Simulation summary

Re(0001) on a Si-terminated W5Si3-structured W5Si3(110) substrate was studied in r2SCAN+rVV10, where its work of separation equals 4.35 J/m², its work of adhesion (at most twice the metal's surface energy) equals 4.35 J/m², its contact angle equals 69 degrees and its spacing equals 1.75 Å.

Within r2SCAN+rVV10, tetragonal InGaAs2(112) [zincblende (110)] on top of cubic Y2O3(110) is found to have a work of separation of 0.68 J/m², a shortest distance across of 1.93 Å and an interface dipole of 1.89 eV.

Fm-3m Pt(111) on Cmcm Zr3AlN(001) was studied in r2SCAN+rVV10, where its work of separation equals 5.32 J/m², its shortest distance across equals 2.37 Å and its contact potential equals 1.76 eV.

Within r2SCAN+rVV10, tetragonal W5Si3(100) on top of SiO2(001) [I-42d] (remark: this method failed a lab check: work of separation) is found to have a work of separation of 1.00 J/m².

Ni(001) on a GeO2(0001) (quartz type) substrate was studied in r2SCAN+rVV10 (remark: this method failed a lab check: a work of adhesion's change between two substrates), where its work of separation equals 1.30 J/m², its work of adhesion (at most twice the metal's surface energy) equals 1.30 J/m² and its contact angle equals 124 degrees.

trigonal HfS2(0001) on top of hexagonal SrCuAs(0001) was studied in r2SCAN+rVV10, where its work of separation equals 0.98 J/m², its shortest distance across equals 2.79 Å and its interface dipole equals 3.06 eV.

cubic BeS(110) on top of orthorhombic SrZrO3(001) was studied in r2SCAN+rVV10, where its work of separation equals 2.04 J/m², its shortest distance across equals 1.56 Å and its interface dipole equals 2.34 eV.

Within r2SCAN+rVV10, cubic PdCu3(111) on top of rhombohedral LiRhO2(0001) (remark: this method failed a lab check: work of separation) is found to have a work of separation of 0.77 J/m².

Within r2SCAN+rVV10, tetragonal NdOBr(001) on top of cubic ErAuSn(100) is found to have a work of separation of 0.344 J/m², a shortest distance across of 2.87 Å and an interface dipole of -0.441 eV.

hexagonal YSi2(10-10) on top of tetragonal BaZrN2(001) was studied in r2SCAN+rVV10 (remark: this method failed a lab check: work of separation), where its work of separation equals 1.32 J/m².

orthorhombic PdS2(001) on top of tetragonal BaTiO3(100) was studied in r2SCAN+rVV10, where its work of separation equals 0.75 J/m², its shortest distance across equals 2.67 Å and its interface dipole equals -0.64 eV.

Within r2SCAN+rVV10, trigonal TiTe2(0001) on top of rhombohedral As(0001) is found to have a work of separation of 0.46 J/m², a shortest distance across of 3.55 Å and a contact potential of 0.58 eV.

Within r2SCAN+rVV10, P4/mmm MnPt(101) on P63/mmc MoS2(0001) (remark: this method failed a lab check: work of separation) is found to have a work of separation of 0.97 J/m².

P-31m PbSb2O6(11-20) on P63/mmc MoTe2(0001) was studied in r2SCAN+rVV10, where its work of separation equals 0.335 J/m², its shortest distance across equals 3.15 Å and its interface dipole equals 0.388 eV.

hexagonal ThIr5(0001) on top of hexagonal GaS(0001) was studied in r2SCAN+rVV10 (remark: this method failed a lab check: work of separation), where its work of separation equals 1.35 J/m².

hexagonal Hf3Al3C5(0001) on top of cubic CaS(100), fit 2 was studied in r2SCAN+rVV10 (remark: this method failed a lab check: work of separation), where its work of separation equals 0.868 J/m².